DFT results

crystal & symmetry & case & theory & frequency below which heat is carried (50%) [cm-1] & frequency below which heat is carried (90%) [cm-1] \\
\hline
scheelite-type calcium tungstate & - & 300 K & r²SCAN & 56 & 294 \\
rhombohedral NaNdS₂ & R3̄m, #166 & 300 K & r²SCAN & 66 & 120 \\
MnGa2Se4 & I-4 & at 300 K & r²SCAN & 37 & 74 \\
tetragonal ZnCN₂ (zinc cyanamide) & I4̄2d, #122 & 300 K & r²SCAN & 53 & 123 \\
triclinic Ca₂Nb₂O₇ (calcium pyroniobate) & P1̄, #2 & 300 K & r²SCAN & 53 & 231 \\
monoclinic PtSnS₄ & C2/m, #12 & 600 K & r2SCAN+rVV10 & 68 & 125 \\
monoclinic LiBa₂ReN₄ & P2₁/m, #11 & 600 K & r²SCAN & 45 & 365 \\
tetragonal SbBO₄ & I4₁/amd, #141 & 300 K & r²SCAN & 102 & 274 \\
tetragonal BeCdSn₂As₄ & I4̄, #82 & 600 K & r2SCAN+rVV10 & 37 & 87 \\
SnMoO2 & P2/c & at 600 K & r2SCAN+U+rVV10 & 79 & 238 \\
trechmannite (AgAsS₂) & - & 300 K & r²SCAN & 21 & 38 \\
full-Heusler Co₂MnGe & - & 600 K & r²SCAN & 152 & 224 \\